DFT results

HfSc2S4 in Cmmm, orthorhombic by linear response in r2SCAN -> total EPC strength 0.72
Li4Cu3 in P6/mmm, spin-orbit: if heavy by linear response in r2SCAN -> total EPC strength 0.37
NiCa3Li in Pnma, orthorhombic, spin-orbit: if heavy by linear response in r2SCAN -> total EPC strength 0.17
Mo6OsGe in Pm-3 by linear response in r2SCAN -> total EPC strength 1.11
Y4BSe3 in Cmmm, orthorhombic by linear response in r2SCAN -> total EPC strength 0.25
InPtDy in P-62m, hexagonal by linear response in r2SCAN -> total EPC strength 0.74